Calculated properties

crystal; space group; case; theory; AMSET n-type PF_best/PF_worst at 300 K and the optimal doping for the best axis; peak n-type ZT at 300 K with an assumed lattice thermal conductivity; electron deformation potential [eV]; high-frequency dielectric constant used as input to AMSET; ε_s (AMSET input); effective polar optical phonon energy [meV]
CsInO2; R-3m; temperature: 300, carriers: electrons, doping: 20; r²SCAN; 1.1; 0.09; 4.6; 4.2; 13.5; 46